TcPaH₅ (#71)
functional: r2SCAN meta-GGA
N(E_F): 0.19 per eV per atom